Calculated properties

We ran HSE on orthorhombic Co₂Ni₂Cu₃ (No. 44) (P = 8 GPa) and found that its calculated VBM–CBM gap is 0.00 eV.
We ran HSE on tetragonal Ag₂FeI₄ (No. 121) and found that its calculated VBM–CBM gap is 2.86 eV.